r²SCAN with independent particles and HSE06's gap, at long wavelengths gives Ba3Sc4O9 (space group R-3) (gap: HSE06, wavelength: 589, thickness: 500) a long-wavelength refractive index (IPA) of 2.00 and a long-wavelength birefringence in the independent-particle approximation of 0.056.
r²SCAN with independent particles and HSE06's gap, at long wavelengths predicts that monoclinic ordered Sr0.5Ca0.5O2 (space group C2, monoclinic) (gap: HSE06, wavelength: 589, thickness: 500) has a long-wavelength refractive index (IPA) of 1.725 and a long-wavelength birefringence in the independent-particle approximation of 0.176.